First-principles data

We ran r²SCAN on MnPtSb₆ (C2/m, #12) and found that its unit cell volume is 852.5 Å³ and its number of atoms in the cell is 32.